DFT results

- trigonal Ag$_2$B (P$\bar{3}$m1): hybrid DFT (HSE06) unit cell volume (Z = 2) 85.70 Å³, volume per atom 14.28 Å³
- MnP-type ruthenium arsenide: DFT (r2SCAN) volume of the conventional unit cell 121.8 Å³, number of atoms in the cell 8
- 2H-gold: EAM (force field) unit-cell volume (2 atoms) 34.06 Å³
- antiperovskite CdCNi$_3$ (Pm$\bar{3}$m): PET-OMat-S (machine-learned potential) volume of the unit cell 57.32 Å³, number of atoms in the cell 5
- triclinic V$_5$HfZn$_5$BO$_{21}$ (P1): r2SCANh cell volume V (Z = 1) 389.1 Å³
- rhombohedral ZnCdS$_2$ (R3m): HSE06+D3 unit cell volume (hexagonal axes) 261.4 Å³, number of formula units Z 3, volume per atom 21.78 Å³
- monoclinic Ni$_2$SnSe$_2$S (C2/m): SevenNet-l3i5 (machine-learned potential) unit cell volume 469.5 Å³, number of atoms in the cell 24
- CrSi2 (I4/mmm): DFT (PBE) cell volume V 71.84 Å³, number of atoms in the cell 6
- LaNiC2 (Amm2): vdW-DF2 cell volume V 121.2 Å³, number of atoms in the cell 8
- orthorhombic PtK$_2$As$_2$ (Cmcm): HSEsol volume of the conventional unit cell 549.2 Å³, number of formula units Z 4
- monoclinic RuMn$_3$Nb$_2$ (C2/m): DFT (r2SCAN) conventional cell volume 178.3 Å³, number of formula units Z 2
- orthorhombic yttrium trifluoride: RPBE conventional cell volume 220.8 Å³, number of atoms in the cell 16
- orthorhombic FeMgNaF$_6$ (Imma): r2SCAN+U volume of the conventional unit cell 539.6 Å³, number of atoms in the cell 36
- orthorhombic Zn$_3$PtCa (Cmcm): PET-OMAD-S (machine-learned potential) conventional cell volume 363.1 Å³, number of formula units Z 4, volume per atom 18.15 Å³
- Eu2Rh4AsP3 (Amm2): DFT (r2SCAN) volume of the unit cell (20 atoms) 330.6 Å³
- VMo3 (Fm-3m): r2SCAN+SOC unit cell volume 239.9 Å³, number of formula units Z 4
- cubic PbHf$_3$ (Pm$\bar{3}$m): HISS cell volume (Z = 1) 89.14 Å³, volume per atom 22.28 Å³
- tetragonal WRbP$_2$F (P4/mmm): PET-MAD-S 1.6 (machine-learned potential) unit cell volume 98.90 Å³, number of atoms in the cell 5
- monoclinic CrMoB$_8$ (P2/m): DFT (r2SCAN) cell volume V 79.20 Å³, number of formula units Z 1
- tetragonal ordered CsBaP$_{0.5}$As$_{0.5}$ (P4mm): DFT (LDA) cell volume V (6 atoms) 240.1 Å³
- MgSnO2 (Pm): PBE+D3(BJ) volume of the unit cell (12 atoms) 190.1 Å³
- CdCo3O4 (Pm): DFT (PBE) (remark: not the ground state) unit cell volume (8 atoms) 103.8 Å³
- MgCdSe2 (P3m1): DFT (PBE) unit-cell volume 113.1 Å³, number of atoms in the cell 4
- HfMoCN (R3m): DFT (r2SCAN) volume of the unit cell (hexagonal axes, 12 atoms) 133.1 Å³
- MgNb2C (R-3m): OFR2 unit-cell volume (hexagonal axes) 189.3 Å³, number of formula units Z 3
- tetragonal AgPd$_2$Zr (I4/mmm): DFT (LDA) unit cell volume (8 atoms) 126.9 Å³
- SrMgZn4 (P6/mmm): PET-MAD-S 1.6 (machine-learned potential) volume of the unit cell 121.7 Å³, number of atoms in the cell 6
- monoclinic Mo$_2$MgSe$_7$ (P2$_1$): r2SCAN+rVV10 cell volume (Z = 8) 1869 Å³
- CuAlTi2O6 (P4/mmm): DFT (PBE) unit cell volume 111.1 Å³, number of formula units Z 1
- cubic Co$_6$Sc$_{12}$Ge (Im$\bar{3}$): DFT (r2SCAN) volume of the unit cell (38 atoms) 707.2 Å³, volume per atom 18.61 Å³
- cubic NiP2 (Pa-3): DFT (PBEsol) cell volume V (Z = 4) 157.3 Å³
- rhombohedral Bi$_2$AlSc (R$\bar{3}$m): DFT (PBE) cell volume (hexagonal axes, Z = 3) 325.1 Å³